When LiPrPb₆ (space group Fm-3m, No. 225) is calculated with r2SCAN meta-GGA (remark: 4f moments left out), the M_tot per f.u. is 0.00 μ_B.